Simulation summary

DFT-r2SCAN predicts that SmPdZn (P6̄2m, #189) has a formation energy relative to the convex hull of 9 meV/atom, a DOS at the Fermi level of 0.66 per eV per atom, a Sommerfeld constant without mass enhancement of 4.65 mJ/(mol K²) and a calculated density of 8.83 g cm⁻³.
DFT-r2SCAN gives Ca3Ni2Zn4 (C2/m) a formation energy relative to the convex hull of 63 meV/atom, an E_coh of 2.59 eV/atom, a DOS at the Fermi level of 0.59 per eV per atom, a Sommerfeld constant without mass enhancement of 12.51 mJ/(mol K²) and a calculated density of 4.66 g cm⁻³.
r2SCAN+U gives NiScGaO₄ (Imma, #74) a phonon entropy at 50 K of 3.5 J/(mol K), a phonon entropy at 100 K of 21.7 J/(mol K), a phonon entropy at 200 K of 71.4 J/(mol K), a phonon entropy at 298 K of 118.3 J/(mol K), a phonon entropy at 600 K of 223.3 J/(mol K) and a phonon entropy at 1000 K of 308.0 J/(mol K).
DFT-r2SCAN gives BaNb₅O₈ (P4/m, #83) a formation energy relative to the convex hull of 0.0 meV/atom, an E_coh of 6.79 eV/atom, a DOS at the Fermi level of 0.13 per eV per atom, a Sommerfeld constant without mass enhancement of 4.3 mJ/(mol K²) and a calculated density of 6.71 g cm⁻³.
DFT-r2SCAN predicts that Pd₇AuAs₂ (I4/mmm, #139) has a formation energy relative to the convex hull of 30 meV/atom, an E_coh of 4.07 eV/atom, a DOS at the Fermi level of 0.51 per eV per atom, a Sommerfeld constant without mass enhancement of 11.9 mJ/(mol K²), a calculated density of 11.17 g cm⁻³ and a formation energy with SOC of -0.286 eV/atom.
PBEsol+DMFT gives Mg₂RhAl₃ (R3̄m, #166) (under an applied pressure of 10 GPa) a Sommerfeld coefficient of 4.056 mJ/(mol K²).
DFT-r2SCAN gives EuBi2O4I (P4/mmm) an isochoric molar heat capacity at 50 K of 55.2 J/(mol K), an isochoric molar heat capacity at 100 K of 99.2 J/(mol K), an isochoric molar heat capacity at 200 K of 151.2 J/(mol K), an isochoric molar heat capacity at 298 K of 173.6 J/(mol K), an isochoric molar heat capacity at 600 K of 192.0 J/(mol K) and an isochoric molar heat capacity at 1000 K of 196.8 J/(mol K).
r2SCAN+rVV10 predicts that CuNiS₄ (C2/c, #15) has a formation energy relative to the convex hull of 151 meV/atom, an E_coh of 3.74 eV/atom, a DOS at the Fermi level of 0.37 per eV per atom, a Sommerfeld constant without mass enhancement of 5.22 mJ/(mol K²) and a calculated density of 3.89 g cm⁻³.
DFT-r2SCAN predicts that CrPd₁₂Bi₃ (P4/mmm, #123) has a formation energy relative to the convex hull of 10 meV/atom, an E_coh of 3.93 eV/atom, a DOS at the Fermi level of 0.36 per eV per atom, a Sommerfeld constant without mass enhancement of 13.4 mJ/(mol K²), a calculated density of 12.21 g cm⁻³ and a formation energy with SOC of -0.166 eV/atom.
PBEsol+DMFT gives Cu₂CoS₃ (Pmmn, #59) (+1% strain applied along the [001] axis) a Sommerfeld coefficient of 7.194 mJ/(mol K²).
r2SCAN+rVV10 gives NiSBr (Pmmn, #59) a formation energy relative to the convex hull of 138 meV/atom, an E_coh of 3.60 eV/atom, a DOS at the Fermi level of 0.50 per eV per atom, a Sommerfeld constant without mass enhancement of 3.51 mJ/(mol K²) and a calculated density of 4.75 g cm⁻³.
r2SCAN+rVV10 gives Cs2PtAs (Amm2) a formation energy relative to the convex hull of 0.0 meV/atom, an E_coh of 3.22 eV/atom, a DOS at the Fermi level of 0.31 per eV per atom, a Sommerfeld constant without mass enhancement of 2.92 mJ/(mol K²), a calculated density of 6.34 g cm⁻³ and a formation energy with SOC of -0.513 eV/atom.
DFT-r2SCAN predicts that Y₁₀In₃As₃ (P6̄2m, #189) has a formation energy relative to the convex hull of 71 meV/atom, an E_coh of 4.45 eV/atom, a DOS at the Fermi level of 0.35 per eV per atom, a Sommerfeld constant without mass enhancement of 13.1 mJ/(mol K²) and a calculated density of 5.66 g cm⁻³.
DFT-r2SCAN predicts that Ca₃RhO₆ (R3̄, #148) has an isochoric molar heat capacity at 50 K of 22 J/(mol K), an isochoric molar heat capacity at 100 K of 75 J/(mol K), an isochoric molar heat capacity at 200 K of 158 J/(mol K), an isochoric molar heat capacity at 298 K of 198 J/(mol K), an isochoric molar heat capacity at 600 K of 234 J/(mol K) and an isochoric molar heat capacity at 1000 K of 244 J/(mol K).
DFT-r2SCAN gives Y₁₀PdAl₃ (P6₃/mmc, #194) a formation energy relative to the convex hull of 7 meV/atom, an E_coh of 4.35 eV/atom, a DOS at the Fermi level of 0.77 per eV per atom, a Sommerfeld constant without mass enhancement of 25.3 mJ/(mol K²) and a calculated density of 4.56 g cm⁻³.
DFT-r2SCAN gives SrY₅ (Amm2, #38) a formation energy relative to the convex hull of 101 meV/atom, an E_coh of 3.63 eV/atom, a DOS at the Fermi level of 0.93 per eV per atom, a Sommerfeld constant without mass enhancement of 13.08 mJ/(mol K²) and a calculated density of 4.09 g cm⁻³.